Computed values

CsAsSe6 (space group Pmn21); r2SCAN+rVV10; total magnetic moment: 0.00 μB per formula unit
PbPF7 (space group P-1, #2); DFT-LDA; total magnetic moment: 0.00 μB per formula unit
Sc2O3 (space group Pmma); r2SCAN meta-GGA; total magnetic moment: 0.00 μB per formula unit
ErMnO3 (space group Pnma); HSE06 hybrid DFT (remark: 4f moments left out); total magnetic moment: 0.00 μB per formula unit
Pt4Co12C (space group Im-3m, #229); r2SCAN meta-GGA; total magnetic moment: 22.71 μB per formula unit
FeZr2 (space group C2/m, #12); r2SCAN meta-GGA; total magnetic moment: 0.00 μB per formula unit
Cd2OTe (space group I-42d, #122); HSE06+D3; total magnetic moment: 0.00 μB per formula unit
RuSc3C4 (space group Immm, #71); r2SCAN+rVV10; total magnetic moment: 0.00 μB per formula unit
Mo2TaC2 (space group C2/m, #12); r2SCAN meta-GGA; total magnetic moment: 0.00 μB per formula unit
MnSbO4 (space group P2/c); r2SCAN meta-GGA (remark: other calculations of this phase find no net moment); total magnetic moment: 4.00 μB per formula unit
CaVB2O6 (space group P-1, #2); r2SCAN meta-GGA (remark: the magnetic order is undecided); total magnetic moment: 1.0 μB per formula unit
Os2Ho5Te2 (space group Cmcm, #63); r2SCAN meta-GGA (remark: 4f moments left out); total magnetic moment: 0.00 μB per formula unit
Y8P3S4 (space group C2/m); r2SCAN meta-GGA; total magnetic moment: 0.00 μB per formula unit
Mo5Ag4O17 (space group P-1, #2); r2SCAN meta-GGA; total magnetic moment: 0.00 μB per formula unit
Mg2Cr2S5 (space group P2/m); r2SCAN+rVV10 (remark: the magnetic order is undecided); total magnetic moment: 6.00 μB per formula unit
TlLaTeSe (space group F-43m); r2SCAN+rVV10; total magnetic moment: 0.00 μB per formula unit